DFT results

| Formula | Space group | Case | Method | Remark | Result |
|---|---|---|---|---|---|
| PtAc2O4 | Cmce | - | r2SCAN meta-GGA | - | 5d orbital population per Pt atom (occupied states) 8.3; mean energy of the filled platinum 5d states measured from the valence band edge -2.51 eV; 6d orbital population per Ac atom (occupied states) 1.1; mean energy of the filled actinium 6d states measured from the valence band edge -2.58 eV; 5f orbital population per Ac atom (occupied states) 0.4; mean energy of the filled actinium 5f states measured from the valence band edge -1.99 eV |
| Bi2UO6 | P-3m1 | Pb incorporated on the Bi sublattice, 1 in 8 | r2SCAN meta-GGA | - | total spin magnetic moment of the cell 0.997 μB; largest atomic spin magnetic moment 0.251 μB |
| (100) Ga2Na2GeSe6 surface | Fdd2 | terminated by Se over Na, from the bulk band edges | r2SCAN+rVV10 | - | surface ionisation energy 6.2 eV |
| PrAsSe | P4/nmm | - | r2SCAN meta-GGA | - | hyperbolic window width 1.79 eV; average interband ε₂ between 800 and 2500 nm 10 |
| BiZnCu | Cmcm | nanosheet, 1 layer | r2SCAN+D3(BJ) | doubtful: the k-mesh, or the interpolation on it, may be too coarse | cleavage energy E_cl 0.5 J/m² |
| trigonal SrMg2Bi2(0001) on cubic Rb2Se(111) | - | - | r2SCAN+rVV10 | - | work per unit area to separate the interface into two free surfaces 0.47 J/m²; shortest distance across the interface 2.56 Å; potential step due to the interface dipole 2.20 eV |
| RbKIn2Cl8 | I-4 | - | r2SCAN+rVV10 shifted to the HSE06 gap | - | long-wavelength refractive index 1.67; high-frequency dielectric constant 2.80; real part of the complex refractive index at 589 nm 1.70; long-wavelength Δn 0.013; optical anisotropy Δn (589 nm) 0.014; V-number 38 |
| MgAl3 | P3m1 | spin-orbit: if heavy | r2SCAN with the coupling to phonons | - | linear specific heat coefficient γ_el (r2SCAN, incl. any SOC correction) 4.90 mJ/(mol K²) |
| C22H12S2 | P2_1 | - | HSE06+D3(BJ) | - | calculated E_g^dir 2.227 eV; hole effective mass (harmonic mean over directions) 2.010 m_0 |
| (110) RuZr3 surface | I-42m | - | r2SCAN meta-GGA | - | surface formation energy 1.7 J/m² |
| C49 ZrSi2(010) on cubic FeNi3(100) | - | - | r2SCAN+rVV10 | - | work per unit area to separate the interface into two free surfaces 5.87 J/m²; shortest distance across the interface 2.26 Å; work function difference (ZrSi2 minus FeNi3) -0.33 eV |
| ThCuTlSe3 | Cmcm | H at an interstitial site | r2SCAN+rVV10 with HSE06 band edges | - | number of unpaired spins in charge state +1 0.00; number of unpaired spins in charge state 0 1; number of unpaired spins in charge state -1 0.00 |